Simulation summary

Hg₄SeSPo₂ (#82)
functional: optB88-vdW
volume of the unit cell: 555.1 Å³
number of formula units Z: 2

Hg4B6O13 (I-43m)
functional: DFT-r2SCAN
volume of the unit cell (46 atoms): 491.7 Å³